Computed values

Formula  Space group  Functional  Result
C40 tantalum disilicide  P6_422, hexagonal  r2SCAN  conventional cell volume 129.7 Å³; number of atoms in the cell 9
Ti2Pt2CoCu3  Pm  HSE06  unit-cell volume 106.8 Å³; number of formula units Z 1
La6Sn3Se2  I4/mmm  r2SCAN  unit cell volume 802.8 Å³; number of atoms in the cell 22
intermetallic PdAuPb  Pnma, orthorhombic  r2SCAN  conventional cell volume 240.1 Å³; number of atoms in the cell 12
Sc2S2Te  I4/mmm, tetragonal  r2SCAN  unit cell volume 236.5 Å³; number of atoms in the cell 10
C5H8S3  C2/c, monoclinic  rVV10  volume of the unit cell (64 atoms) 738.8 Å³
ordered HgSe0.5Te0.5  R3m, rhombohedral  PBE+D4  cell volume (hexagonal axes, 12 atoms) 386.2 Å³
Dy2O3  P-3m1  PBEsol  cell volume 66.16 Å³; number of atoms in the cell 5